{"formula": "Sr3Ag2Ga4", "sg": "C2/m", "xc": "r²SCAN", "mean atomic volume [Å³/atom]": 25.4}